At the r²SCAN+D4 level, rhombohedral GeI2La2 (space group R-3m, no. 166) shows a net spin moment of 0.0 μB/atom.
According to DFT-r2SCAN, cubic Co2HfMn (space group Fm-3m, no. 225) has a net spin moment of 1.3 μB/atom.
According to DFT-PBE, rock-salt ScP (space group Fm-3m) has a net spin moment of 0.0 μB/atom.
According to DFT-r2SCAN, tetragonal Mg2N4Os (space group I-42d, no. 122) has a net spin moment of 0.0 μB/atom.
According to DFT-r2SCAN, orthorhombic BPdTi (space group Cmcm, no. 63) has a net spin moment of 0.0 μB/atom.
Experiment gives Fe2C (ε) a saturation moment per atom of 1.15 μB. At the DFT-PBE level, tetragonal Fe2C (diiron carbide) (space group P4_2/mnm, no. 136) shows a net spin moment of 1.0 μB/atom.
At the DFT-r2SCAN level, CsAl2Ge3SiTe2 (space group Amm2) shows a net spin moment of 0.0 μB/atom.
According to DFT-HSE06, cubic Na3RbS4Ti (space group P-43m, no. 215) has a net spin moment of 0.0 μB/atom.
At the DFT-r2SCAN level, orthorhombic BaHf2O6Sr (space group Imm2, no. 44) shows a net spin moment of 0.0 μB/atom.
At the r²SCAN+D4 level, monoclinic Hf(CN2)2 (hafnium carbodiimide) (space group P2/m, no. 10) shows a net spin moment of 0.0 μB/atom.
According to r²SCAN+U, orthorhombic FeSO4 (ferrous sulphate) (space group Pnma, no. 62) has a net spin moment of 0.0 μB/atom.
At the DFT-r2SCAN level, tetragonal AsBeLi (space group P4/nmm, no. 129) shows a net spin moment of 0.0 μB/atom.
At the r²SCAN+U level, rhombohedral CrMg2MnO6 (space group R3, no. 146) shows a net spin moment of 0.5 μB/atom.
At the r²SCAN+rVV10 level, cubic lead manganite shows a net spin moment of 0.0 μB/atom.
At the r²SCAN+U level, trigonal F4Li5O2V (space group P-3m1, no. 164) (remark: the magnetic order is undecided) shows a net spin moment of 0.0 μB/atom.
According to DFT (LDA), RbMoO3F (space group P2/m) has a net spin moment of 0.0 μB/atom.